We ran HSE06, corrected for spin-orbit coupling on langasite-type Sr3Ga3TaSi2O14 and found that its theoretical VBM–CBM gap is 5.80 eV.
We ran r2SCAN on La8Ir3PdAu4 (R-3m) and found that its optical reflectivity R at 450 nm is 34 %, its optical reflectivity R at 550 nm is 49 %, its optical reflectivity R at 633 nm is 71 % and its optical reflectivity R at 650 nm is 71 %.
When Te (Pm-3m) (no spin) is calculated with r2SCAN+D4, the E_f is 0.07 eV per atom. Experiment gives Te (amorphous) a formation enthalpy of 2.7 kcal/mol, or 0.117 eV/atom (298 K, relative to crystalline Te).
When NiS2O6F2 (No. 147) is calculated with r2SCAN+U+rVV10 (remark: without LO-TO splitting), the highest optical phonon frequency at Γ is 1241 1/cm.
We ran HSE06 on the (10-10) face of Rb2Mo3O9(SeO3) (No. 173) (terminated by a half-occupied layer of O over a half-occupied layer of O and O, from the bulk band edges) and found that its VBM depth below vacuum is 8.08 eV.
When Ta5RhPt4 (No. 123) is calculated with r2SCAN, the plasma energy is 5.98 eV, the rms band velocity at the Fermi level is 6.16 ×10⁵ m/s, the ρ·λ is 8.98 ×10⁻¹⁶ Ω m², the min. plasma freq. is 5.00 eV, the largest principal plasma frequency is 6.42 eV and the resistivity × MFP along the best axis is 7.75 ×10⁻¹⁶ Ω m².
We ran HSE06 + spin-orbit coupling on conduction electrons in LaI3 (No. 63) and found that its maximum power factor divided by relaxation time at 600 K is 12 ×10¹⁰ W/(m K² s) and its maximum power factor divided by relaxation time at 900 K is 21 ×10¹⁰ W/(m K² s).
When Cu2Ge (No. 62) is calculated with linear response in r2SCAN, the electron-phonon coupling strength is 0.58.
We ran r2SCAN with HSE06 band edges on a magnesium-on-lanthanum substitution (MgLa) in LaPdSbO6 (No. 149) (remark: further charges may be stable) and found that its E_ZPL (electron capture, initial charge 0) is 2.70 eV, its Franck–Condon relaxation energy on electron trapping by the 0 charge state is 0.60 eV, its average phonon energy for electron capture in charge state 0 is 54 meV, its lower-bound Huang-Rhys factor for capture of an electron by the defect with charge 0 is 11.0, its classical ΔE_b for nonradiative electron capture at charge 0 is 1.84 eV and its luminescence peak if a centre of charge 0 captures an electron radiatively is 2.10 eV.
When C10H14Cl3NO5 (No. 4) is calculated with r2SCAN + spin-orbit coupling, the spin-orbit-induced spin splitting in the valence band is 1 meV and the conduction-band spin splitting is 0.00 meV.
We ran r2SCAN on HfSi6 (No. 51) and found that its E_f is -0.01 eV per atom.
When TlAgMnSnBr6 (No. 146) is calculated with HSE06, the theoretical VBM–CBM gap is 3.08 eV.
We ran r2SCAN+U on a NbMoO4(111) slab (No. 65) (terminated by 2 O over NbMo, from the bulk band edges) and found that its VBM depth below vacuum is 5.24 eV.
We ran r2SCAN on Mn2RhAuN (No. 123) and found that its E_f is -0.41 eV per atom.
When CaNb2O4 (No. 57) is calculated with PBEsol, on the structure from PBE0, of the electrons alone, at long wavelengths, the refractive index n (PBEsol) is 2.876 and the optical birefringence from the PBEsol functional is 1.106.
We ran r2SCAN shifted to the HSE06 gap on Sr2HfO4 (No. 138) and found that its refractive index perpendicular to the c axis at 589 nm is 1.91 and its real part of the refractive index for E ∥ c at 589 nm is 1.94.
When monoclinic Ga2S3 (No. 9) is calculated with the RPA on formation and cohesion (on r2SCAN's orbitals), the formation energy in the random phase approximation is -0.85 eV per atom and the cohesive energy in the random-phase approximation is 3.58 eV per atom. Experimentally, it has a formation enthalpy of -122.8 kcal/mol (298 K) and a cohesive energy of 3.92 eV per atom (heats of formation).
When TiVMoMn (No. 99) is calculated with r2SCAN, the largest spin magnetic moment in an atom-centered sphere is 3.12 Bohr magnetons.
When AgGaOS (P21/c) is calculated with r2SCAN, the E_f is -1.01 eV per atom.
When Gd4Hf3O12 (P-1) is calculated with r2SCAN, the magnetic moment is 0.00 μ_B/atom.
When Zr5S4 (No. 87) is calculated with r2SCAN, the L* value is 73, the CIE a* is 2, the b* value is 2 and the colour coordinate C* (CIELAB) is 3.
When a Ru5Si3(100) slab (No. 55) (terminated by a half-occupied layer of Ru over a half-occupied layer of Ru and Si) is calculated with r2SCAN, the surface energy per unit area is 2.53 J/m².
When a vacant magnesium site (VMg) in Mg5CdO6 (No. 12) (Wyckoff position 4h (0, 0.17, 0.5)) is calculated with r2SCAN with HSE06 band edges (remark: further charges may be stable), the (-/2-) charge transition level above the VBM is 1.21 eV and the (-/2-) charge transition level below the CBM is 3.34 eV.
When Y4GaTeS2 (No. 10) is calculated with r2SCAN, the stiffness matrix element C11 is 128 GPa, the stiffness matrix element C12 is 45.9 GPa, the stiffness matrix element C13 is 45.3 GPa, the stiffness matrix element C22 is 119 GPa, the stiffness matrix element C23 is 58.8 GPa and the stiffness matrix element C33 is 120 GPa.